When B2 LaZn is calculated with DFT-LDA, the cell volume is 49.56 Å³, the number of atoms in the cell is 2 and the volume per atom is 24.78 Å³.
We ran r²SCAN on Sr2NdTaO6 (P2_1/c) and found that its cell volume is 295.8 Å³, its number of formula units Z is 2 and its volume per atom is 14.79 Å³.